Computed values

r2SCAN gives D019 Fe3Ga (space group P63/mmc) a relative gain in the moments on expanding the lattice by 1% in volume of 0.65 %.